Q: What does r2SCAN meta-GGA give for Zr57Ir26Ta17 metallic glass (at.%) (remark: a learned potential made the glass; this method failed its lab check)?
A: The total thermal conductivity κ_tot at T = 300 K is 5.01 W/mK, the charge-carrier thermal conductivity at 300 K is 4.54 W/mK and the vibrational thermal conductivity at 300 K is 0.47 W/mK.

Q: What does r2SCAN meta-GGA give for amorphous W74N21Al5 (remark: a learned potential made the glass; this method failed its lab check)?
A: The total thermal conductivity κ_tot at T = 300 K is 4.47 W/mK, the charge-carrier thermal conductivity at 300 K is 3.96 W/mK and the vibrational thermal conductivity at 300 K is 0.51 W/mK.